Zr₄RhGe [I422] by r2SCAN+SOC -> electronic density of states near the Fermi level (within about 0.4 eV) 0.936 states/eV per atom
Ti₅Sn₃ [P6₃/mcm] by LDA -> electronic density of states near the Fermi level (within about 0.4 eV) 0.970 states/eV per atom
rocksalt TaC by AM05 -> electronic density of states near the Fermi level (within about 0.4 eV) 0.318 states/eV per atom
TaCo₈ [I4/mmm], spin-paired calculation by optPBE-vdW -> electronic density of states near the Fermi level (within about 0.4 eV) 1.956 states/eV per atom
Hf₃Ge₂SiN₈ [R3m] by PBEsol -> electronic density of states near the Fermi level (within about 0.4 eV) 0.114 states/eV per atom
Mg4Au3Cu [R-3m], neutral Cu vacancy, 32-atom cell by HSE06 -> electronic density of states near the Fermi level (within about 0.4 eV) 0.244 states/eV per atom
V₆Mo₃ZnW₂ [Immm] by HSE06 -> electronic density of states near the Fermi level (within about 0.4 eV) 0.612 states/eV per atom
MoTiTe₄ [P6̄m2], Liᵢ[0] center, supercell of 24 atoms by rev-vdW-DF2 -> electronic density of states near the Fermi level (within about 0.4 eV) 0.401 states/eV per atom
Ir₆Al₅Si [Cmmm] by r2SCAN -> electronic density of states near the Fermi level (within about 0.4 eV) 0.454 states/eV per atom
A15 V3Pd [Pm-3n], Mo substituting for V, 16.7% Mo by r2SCAN -> electronic density of states near the Fermi level (within about 0.4 eV) 1.212 states/eV per atom
Zr₄N [Pm3̄m], C_N center, substitution level 1/8 by PBEsol -> electronic density of states near the Fermi level (within about 0.4 eV) 0.857 states/eV per atom
LaCu₂AsP [Fmm2] by LDA -> electronic density of states near the Fermi level (within about 0.4 eV) 0.380 states/eV per atom
SrPt₃Si₂ [P6/mmm], Sn_Si center, substitution level 1/12 by r2SCAN -> electronic density of states near the Fermi level (within about 0.4 eV) 0.460 states/eV per atom
VSnS₄ [Imma], v_V[0] center, supercell of 36 atoms by r2SCAN (remark: doubtful: the average over energy may be far from the value at the Fermi level itself, and can even change the other way) -> electronic density of states near the Fermi level (within about 0.4 eV) 0.355 states/eV per atom, spin polarization near the Fermi level 21.92 %
VPt₃Se₆Te₂ [P3m1], under uniaxial strain of -1% in the [112̄0] direction by rev-vdW-DF2 (remark: doubtful: the cells may differ in a second way, such as a distortion that only some of them made, so their differences needn't come from the stated change) -> electronic density of states near the Fermi level (within about 0.4 eV) 0.476 states/eV per atom
ordered Ta₀.₅Nb₀.₅Mo₆ [R3̄], +1.5% biaxial strain parallel to (0001) by PBEsol -> electronic density of states near the Fermi level (within about 0.4 eV) 0.564 states/eV per atom, total energy per atom referenced to zero strain 8.939 meV/atom, mean in-plane stress (negative in compression) 5.954 GPa
Hf₂CuAg [Cmm2] by v2-sregTM -> electronic density of states near the Fermi level (within about 0.4 eV) 0.522 states/eV per atom
NiNbO₄ [C2/m] by HSE06 -> electronic density of states near the Fermi level (within about 0.4 eV) 0.094 states/eV per atom
Ba2SrAg [R3m], neutral Ba vacancy (3-fold site), 28-atom cell by vdW-DF-cx -> electronic density of states near the Fermi level (within about 0.4 eV) 0.892 states/eV per atom
TiMoGe [Pnma] by HSE06 -> electronic density of states near the Fermi level (within about 0.4 eV) 0.362 states/eV per atom
Y₅O₇ [C2/m], +4.5% uniaxial deformation along [010], cell otherwise fixed by PBEsol -> electronic density of states near the Fermi level (within about 0.4 eV) 0.169 states/eV per atom, total energy per atom referenced to zero strain 22.58 meV/atom, stress along the uniaxial loading direction (positive for tension) 11.43 GPa
Fe₂Al₃Si [Fd3̄m] by HSE06 -> electronic density of states near the Fermi level (within about 0.4 eV) 0.301 states/eV per atom
Y6ZnTe3S2 [C2/m], neutral Te interstitial, 36-atom cell by r2SCAN+rVV10+SOC (remark: doubtful: a label or description may not fit the structure that was computed) -> electronic density of states near the Fermi level (within about 0.4 eV) 0.427 states/eV per atom
Fe₂AlGe [Fmm2], ferromagnetic by BEEF-vdW -> electronic density of states near the Fermi level (within about 0.4 eV) 0.898 states/eV per atom, max. atomic spin moment ms 0.097 μB